First-principles data

Calculations on tetragonal Ti2Sn in I4/mmm with PET-OMat-S (machine-learned potential) yield a unit cell volume (Z = 2) of 111.1 Å³.

Calculations on Ag2CuSn in Pmn21 with DFT-r2SCAN yield a unit cell volume (Z = 2) of 138.3 Å³.

Calculations on monoclinic NaAgVBr6 in C2 with r²SCAN+U+rVV10 yield a unit cell volume (Z = 2) of 500.6 Å³.

Calculations on triclinic Ag5TiS4 in P-1 with r²SCAN+rVV10 yield a unit cell volume (Z = 8) of 1492 Å³.

With WC, we obtain for hexagonal In2CN2O2 in P63/mmc a unit cell volume (Z = 2) of 173.9 Å³ and a volume per atom of 12.42 Å³.

With r²SCAN+U, we obtain for Li3NiMn2F12 in I41md a unit cell volume (Z = 4) of 766.8 Å³.

With DFT-PBE, we obtain for FeCoNi in I4mm a unit cell volume of 67.15 Å³, a number of formula units Z of 2 and a volume per atom of 11.19 Å³.

Calculations on tetragonal ZnIn2SnP4 in P-42m with r²SCAN+rVV10 yield a unit cell volume (Z = 1) of 191.1 Å³.

With PBE+D3(BJ), we obtain for Ga4Te2SeS in P3m1 a unit cell volume of 211.8 Å³ and a number of formula units Z of 1.

Calculations on tetragonal Cr5Cu in P4/mmm with DFT-PBEsol yield a unit cell volume (Z = 1) of 67.73 Å³ and a volume per atom of 11.29 Å³.

Calculations on monoclinic Ag2InGaSe2Te2 in C2 with PET-OMAD-S+D3(BJ) (machine-learned potential) yield a unit cell volume of 439.7 Å³ and a number of formula units Z of 2.

With DFT-PBE, we obtain for tetragonal Sr2ZrSnO6 in P4/mmm a unit cell volume of 143.3 Å³ and a number of formula units Z of 1.

Calculations on inverse perovskite LiBaF3 with DFT-PBE yield a unit cell volume of 65.72 Å³ and a number of formula units Z of 1.

With SevenNet-0 (machine-learned potential), we obtain for ZrNF in P-43m a unit cell volume of 148.8 Å³ and a number of atoms in the cell of 12.

Calculations on monoclinic Y2Ag2Ga3 in C2/m with DFT-HSE06 yield a unit cell volume (14 atoms) of 285.0 Å³.

With DFT-PBEsol, we obtain for monoclinic Al2Te3 in Cc a unit cell volume of 621.5 Å³ and a number of atoms in the cell of 20.